First-principles data

Calculations on Ti₂W₂Si₃Ge (space group Pmm2) with vdW-DF yield a volume of the unit cell of 125.5 Å³ and a number of formula units Z of 1. Calculations on SnSi₄Ge₂C₃ (space group Imm2) with GFN1-xTB (tight binding) yield a unit-cell volume of 312.8 Å³ and a number of atoms in the cell of 20. Calculations on Ba2GaO3Cl (space group P4/nmm) with PBEsol yield a conventional cell volume (14 atoms) of 241.8 Å³. Calculations on NbTaLiAgO₆ (space group R3) with SevenNet-l3i5 (machine-learned potential) yield a cell volume V (hexagonal axes) of 360.0 Å³ and a number of atoms in the cell of 30. With GFN1-xTB (tight binding), we obtain for GaInN₂ (space group P3m1) a unit cell volume (4 atoms) of 59.92 Å³. With r²SCAN+rVV10, we obtain for In₄Mg₃ (space group Cmmm) a cell volume V (28 atoms) of 639.2 Å³. With r²SCAN+rVV10, we obtain for C₅H₅BrCuIN₂ (space group P2₁/c) a unit cell volume (Z = 4) of 763.8 Å³. Calculations on GdGa₃O₆ (space group Cm) with MACE-MPA-0 (machine-learned potential) yield a unit cell volume (Z = 2) of 251.5 Å³. With r²SCAN+SOC, we obtain for Ga₂CuPd₂Y (space group P3̄m1) a cell volume V (Z = 1) of 102.7 Å³. With PBEsol, we obtain for CdSrO₂ (space group R3̄m) a conventional cell volume (hexagonal axes, Z = 3) of 175.8 Å³. With PET-OMAD-S (machine-learned potential), we obtain for Zn₃LiPt₂Zr₃ (space group P6̄2m) a conventional cell volume of 151.3 Å³ and a number of atoms in the cell of 9. Calculations on AlIn₂ScN₄ (space group Pmm2) with PET-OMat-S (machine-learned potential) yield a conventional cell volume of 92.73 Å³ and a number of formula units Z of 1. Calculations on Sn₆Ge₈Si₃C₃ (space group Pm) with LDA yield a volume of the unit cell of 418.0 Å³ and a number of atoms in the cell of 20. Calculations on marcasite-type iron diselenide (space group Pnnm) with PBEsol yield a unit cell volume of 95.92 Å³ and a number of atoms in the cell of 6. With HSEsol, we obtain for MgGeSb₂ (space group I4̄2d) a unit cell volume (16 atoms) of 488.8 Å³. With r²SCAN+SOC, we obtain for Sr2HfSnO6 (space group Fm-3m) a volume of the conventional unit cell of 546.0 Å³ and a number of atoms in the cell of 40. Calculations on Mn₅Co₃O₁₆ (space group Cm) with r²SCAN+U yield a unit cell volume of 469.9 Å³ and a number of atoms in the cell of 48. Calculations on Cr₃NbC₄ (space group Pm3̄m) with PBEsol yield a cell volume V of 73.36 Å³ and a number of atoms in the cell of 8. Calculations on Al₉Pd₅Ag (space group R3) with PBEsol yield a volume of the conventional unit cell (hexagonal axes) of 721.2 Å³ and a number of formula units Z of 3. With r2SCAN, we obtain for Zr₂Sc₂YN₅ (space group R3̄m) a volume of the conventional unit cell (hexagonal axes) of 367.2 Å³ and a number of formula units Z of 3. With PBEsol, we obtain for NiAu₅Sb (space group P4/mmm) a unit cell volume of 127.6 Å³, a number of atoms in the cell of 7 and a volume per atom of 18.22 Å³. Calculations on Na2CN2 (space group C2/m) with PBEsol yield a volume of the conventional unit cell of 128.5 Å³, a number of atoms in the cell of 10 and a volume per atom of 12.85 Å³. Calculations on Mg4HgSeTe4 (space group Imm2) with vdW-DF-cx yield a unit cell volume of 652.7 Å³ and a number of atoms in the cell of 20. Calculations on TaO(PO4) (space group P41) with r2SCAN yield a cell volume V of 359.5 Å³ and a number of atoms in the cell of 28.